GaNi₃La₂ in Fmmm, no. 69 by DFT (r2SCAN) => plasma energy ħω_p 3.05 eV, Fermi velocity vF (rms) 2.99 ×10⁵ m/s, ρ0 × λ 17.4 ×10⁻¹⁶ Ω m², lowest plasma frequency ωp 3.03 eV, largest principal value of ωp 3.09 eV, product of bulk resistivity and mean free path (ρ0λ) along the optimal axis 16.1 ×10⁻¹⁶ Ω m²
ZnRh₄Sc₂Y in R3̄m, no. 166 by DFT (r2SCAN) => plasma energy ħω_p 4.48 eV, Fermi velocity vF (rms) 7.03 ×10⁵ m/s, ρ0 × λ 17.6 ×10⁻¹⁶ Ω m², lowest plasma frequency ωp 4.45 eV, largest principal value of ωp 4.55 eV, product of bulk resistivity and mean free path (ρ0λ) along the optimal axis 16.9 ×10⁻¹⁶ Ω m²
Cu₂PtSc₈ in C2/m, no. 12 by DFT (r2SCAN) => plasma energy ħω_p 1.37 eV, Fermi velocity vF (rms) 1.73 ×10⁵ m/s, ρ0 × λ 48.9 ×10⁻¹⁶ Ω m², lowest plasma frequency ωp 1.23 eV, largest principal value of ωp 1.52 eV, product of bulk resistivity and mean free path (ρ0λ) along the optimal axis 36.6 ×10⁻¹⁶ Ω m²
Sc₃S₂ in R3̄m, no. 166 by DFT (r2SCAN) => plasma energy ħω_p 2.55 eV, Fermi velocity vF (rms) 3.06 ×10⁵ m/s, ρ0 × λ 26.7 ×10⁻¹⁶ Ω m², lowest plasma frequency ωp 2.49 eV, largest principal value of ωp 2.68 eV, product of bulk resistivity and mean free path (ρ0λ) along the optimal axis 25.8 ×10⁻¹⁶ Ω m²
TbTiGe in I4/mmm by DFT (r2SCAN) => plasma energy ħω_p 2.58 eV, Fermi velocity vF (rms) 3.45 ×10⁵ m/s, ρ0 × λ 27.7 ×10⁻¹⁶ Ω m², lowest plasma frequency ωp 1.82 eV, largest principal value of ωp 2.89 eV, product of bulk resistivity and mean free path (ρ0λ) along the optimal axis 22.2 ×10⁻¹⁶ Ω m²
Ir₂NbTiLa in I4̄m2, no. 119 by DFT (r2SCAN) => plasma energy ħω_p 3.79 eV, Fermi velocity vF (rms) 4.52 ×10⁵ m/s, ρ0 × λ 16.0 ×10⁻¹⁶ Ω m², lowest plasma frequency ωp 2.51 eV, largest principal value of ωp 4.29 eV, product of bulk resistivity and mean free path (ρ0λ) along the optimal axis 12.7 ×10⁻¹⁶ Ω m²
Pd₂Ca₂Sr₃ in C2/m, no. 12 by DFT (r2SCAN) => plasma energy ħω_p 2.27 eV, Fermi velocity vF (rms) 3.98 ×10⁵ m/s, ρ0 × λ 41.4 ×10⁻¹⁶ Ω m², lowest plasma frequency ωp 1.84 eV, largest principal value of ωp 2.62 eV, product of bulk resistivity and mean free path (ρ0λ) along the optimal axis 34.3 ×10⁻¹⁶ Ω m²
ScTaCoRu in P4mm by DFT (r2SCAN) => plasma energy ħω_p 3.69 eV, Fermi velocity vF (rms) 4.01 ×10⁵ m/s, ρ0 × λ 15.8 ×10⁻¹⁶ Ω m², lowest plasma frequency ωp 3.48 eV, largest principal value of ωp 3.79 eV, product of bulk resistivity and mean free path (ρ0λ) along the optimal axis 15.5 ×10⁻¹⁶ Ω m²
Pd2Ag5Au5 in C2/m by DFT (r2SCAN) => plasma energy ħω_p 6.05 eV, Fermi velocity vF (rms) 9.49 ×10⁵ m/s, ρ0 × λ 13.8 ×10⁻¹⁶ Ω m², lowest plasma frequency ωp 5.67 eV, largest principal value of ωp 6.61 eV, product of bulk resistivity and mean free path (ρ0λ) along the optimal axis 12.4 ×10⁻¹⁶ Ω m²
GaIrLaN in P4/nmm, no. 129 by DFT (r2SCAN) => plasma energy ħω_p 3.14 eV, Fermi velocity vF (rms) 4.36 ×10⁵ m/s, ρ0 × λ 23.0 ×10⁻¹⁶ Ω m², lowest plasma frequency ωp 2.24 eV, largest principal value of ωp 3.51 eV, product of bulk resistivity and mean free path (ρ0λ) along the optimal axis 18.7 ×10⁻¹⁶ Ω m²
Zn₇Cu₂La₃ in R3̄m, no. 166 by DFT (r2SCAN) => plasma energy ħω_p 3.76 eV, Fermi velocity vF (rms) 4.24 ×10⁵ m/s, ρ0 × λ 15.6 ×10⁻¹⁶ Ω m², lowest plasma frequency ωp 3.67 eV, largest principal value of ωp 3.94 eV, product of bulk resistivity and mean free path (ρ0λ) along the optimal axis 14.6 ×10⁻¹⁶ Ω m²
BiZn₃Ba₃ in P6₃/m, no. 176 by DFT (r2SCAN) => plasma energy ħω_p 2.19 eV, Fermi velocity vF (rms) 3.98 ×10⁵ m/s, ρ0 × λ 43.9 ×10⁻¹⁶ Ω m², lowest plasma frequency ωp 0.62 eV, largest principal value of ωp 3.68 eV, product of bulk resistivity and mean free path (ρ0λ) along the optimal axis 15.7 ×10⁻¹⁶ Ω m²
GaAg₆Ca₁₂ in Im3̄, no. 204 by DFT (r2SCAN) => plasma energy ħω_p 2.26 eV, Fermi velocity vF (rms) 2.77 ×10⁵ m/s, ρ0 × λ 29.3 ×10⁻¹⁶ Ω m²
Zn₂Au₂Li in C2/m, no. 12 by DFT (r2SCAN) => plasma energy ħω_p 7.66 eV, Fermi velocity vF (rms) 11.9 ×10⁵ m/s, ρ0 × λ 10.2 ×10⁻¹⁶ Ω m², lowest plasma frequency ωp 7.11 eV, largest principal value of ωp 8.33 eV, product of bulk resistivity and mean free path (ρ0λ) along the optimal axis 8.63 ×10⁻¹⁶ Ω m²
Mo₃Dy₂Si₄ in P2₁/c, no. 14 by DFT (r2SCAN) => plasma energy ħω_p 1.52 eV, Fermi velocity vF (rms) 2.22 ×10⁵ m/s, ρ0 × λ 52.8 ×10⁻¹⁶ Ω m², lowest plasma frequency ωp 1.40 eV, largest principal value of ωp 1.62 eV, product of bulk resistivity and mean free path (ρ0λ) along the optimal axis 47.0 ×10⁻¹⁶ Ω m²
V6CoSi in Pm-3 by DFT (r2SCAN) => plasma energy ħω_p 2.55 eV, Fermi velocity vF (rms) 1.54 ×10⁵ m/s, ρ0 × λ 13.3 ×10⁻¹⁶ Ω m²
Ga₂Ag₄La₃ in C2/m, no. 12 by DFT (r2SCAN) => plasma energy ħω_p 3.42 eV, Fermi velocity vF (rms) 3.55 ×10⁵ m/s, ρ0 × λ 16.9 ×10⁻¹⁶ Ω m², lowest plasma frequency ωp 2.85 eV, largest principal value of ωp 3.92 eV, product of bulk resistivity and mean free path (ρ0λ) along the optimal axis 13.6 ×10⁻¹⁶ Ω m²
Hg₂Sr₃ in P4/mbm, no. 127 by DFT (r2SCAN) => plasma energy ħω_p 2.91 eV, Fermi velocity vF (rms) 3.89 ×10⁵ m/s, ρ0 × λ 24.1 ×10⁻¹⁶ Ω m², lowest plasma frequency ωp 2.66 eV, largest principal value of ωp 3.37 eV, product of bulk resistivity and mean free path (ρ0λ) along the optimal axis 18.3 ×10⁻¹⁶ Ω m²
Cr₄MnCuS₈ in F4̄3m, no. 216 by DFT (r2SCAN) => plasma energy ħω_p 1.53 eV, Fermi velocity vF (rms) 2.07 ×10⁵ m/s, ρ0 × λ 46.6 ×10⁻¹⁶ Ω m², transport spin polarisation 100 %
Ga₃CuHf₂ in R3̄m, no. 166 by DFT (r2SCAN) => plasma energy ħω_p 3.67 eV, Fermi velocity vF (rms) 3.99 ×10⁵ m/s, ρ0 × λ 15.8 ×10⁻¹⁶ Ω m², lowest plasma frequency ωp 3.38 eV, largest principal value of ωp 3.81 eV, product of bulk resistivity and mean free path (ρ0λ) along the optimal axis 14.9 ×10⁻¹⁶ Ω m²
ordered Ba₀.₅Sr₀.₅GaAl in P4mm, no. 99 by DFT (r2SCAN) => plasma energy ħω_p 2.49 eV, Fermi velocity vF (rms) 6.25 ×10⁵ m/s, ρ0 × λ 53.7 ×10⁻¹⁶ Ω m², lowest plasma frequency ωp 0.91 eV, largest principal value of ωp 2.99 eV, product of bulk resistivity and mean free path (ρ0λ) along the optimal axis 38.6 ×10⁻¹⁶ Ω m²
Hf2RhSi2 in P4/mbm by DFT (r2SCAN) => plasma energy ħω_p 2.35 eV, Fermi velocity vF (rms) 2.68 ×10⁵ m/s, ρ0 × λ 27.8 ×10⁻¹⁶ Ω m², lowest plasma frequency ωp 1.61 eV, largest principal value of ωp 3.38 eV, product of bulk resistivity and mean free path (ρ0λ) along the optimal axis 14.9 ×10⁻¹⁶ Ω m²
Sc₅AsTe₅ in C2/m, no. 12 by r²SCAN+rVV10 => plasma energy ħω_p 3.00 eV, Fermi velocity vF (rms) 4.67 ×10⁵ m/s, ρ0 × λ 26.6 ×10⁻¹⁶ Ω m², lowest plasma frequency ωp 2.60 eV, largest principal value of ωp 3.34 eV, product of bulk resistivity and mean free path (ρ0λ) along the optimal axis 23.3 ×10⁻¹⁶ Ω m²
ZnCuRh₆ in C2/m, no. 12 by DFT (r2SCAN) => plasma energy ħω_p 4.31 eV, Fermi velocity vF (rms) 3.51 ×10⁵ m/s, ρ0 × λ 10.3 ×10⁻¹⁶ Ω m², lowest plasma frequency ωp 3.38 eV, largest principal value of ωp 4.76 eV, product of bulk resistivity and mean free path (ρ0λ) along the optimal axis 9.34 ×10⁻¹⁶ Ω m²